Calculated properties

| crystal | symmetry | system | theory | cubic forces at classical thermal displacements percent of harmonic | four phonon percent of heat carrying phonons scattering | tunnelling percent of conductivity |
|---|---|---|---|---|---|---|
| Ba6Ni5O15 | R32 | for T = 300 K | r²SCAN+U | 15 | 6 | 24 |
| double perovskite NaGdMgWO6 | - | for T = 300 K | DFT-r2SCAN | 15 | 4 | 10 |
| Mg2ZnSeS2 | Cmc21 | for T = 300 K | DFT-r2SCAN | 21 | 9 | 1 |
| tolovkite (IrSbS) | P213 | at 300 K | DFT-r2SCAN | 11 | 3 | 0.00 |
| Mn2CrSe6 | C2/m | for T = 600 K | r²SCAN+rVV10 | 28 | 11 | 2 |
| hexagonal diamond Si | - | for T = 600 K | DFT-r2SCAN | 19 | 14 | 0.00 |
| Sm2OSeF2 | P63/m | at 600 K | DFT-r2SCAN | 23 | 9 | 21 |
| TiVO4 | Pmn21 | at 300 K | r²SCAN+U | 15 | 7 | 4 |
| Mg2Sc3CrS8 | R-3m | for T = 600 K | DFT-r2SCAN | 26 | 11 | 8 |
| PdAl2 | Fm-3m | at 300 K | DFT-r2SCAN | 21 | 11 | 2 |
| TaO2 | Pbca | for T = 600 K | DFT-r2SCAN | 22 | 5 | 10 |
| Li3SrMnN3 | R-3 | for T = 300 K | DFT-r2SCAN | 18 | 5 | 6 |
| InAlMoO6 | P42nm | for T = 300 K | DFT-r2SCAN | 13 | 4 | 8 |
| BaSrS2 | R-3m | for T = 300 K | r²SCAN+rVV10 | 19 | 7 | 1 |
| Rb2PbO3 | Cmc21 | at 300 K | DFT-r2SCAN | 21 | 16 | 20 |
| LiAg3Ir2O6 | C2/m | at 300 K | DFT-r2SCAN | 17 | 14 | 7 |
| BaAu2GeSe4 | I222 | for T = 300 K | r²SCAN+rVV10 | 22 | 15 | 8 |
| CoGe | Pnma | for T = 300 K | DFT-r2SCAN | 16 | 7 | 1 |
| Ti5Si4 | Pnma | for T = 600 K | DFT-r2SCAN | 18 | 5 | 10 |
| Sr2ZnGe2OS6 | P-421m | at 300 K | DFT-r2SCAN | 18 | 10 | 10 |
| Na2Mg2AsP | P4mm | for T = 300 K | DFT-r2SCAN | 19 | 25 | 10 |
| BaSiS3 | C2/c | for T = 300 K | r²SCAN+rVV10 | 18 | 8 | 13 |
| Cu3VSe2S2 | Cmm2 | for T = 600 K | DFT-r2SCAN | 28 | 22 | 2 |
| InSnTe | R-3m | for T = 600 K | r²SCAN+rVV10 | 27 | 25 | 3 |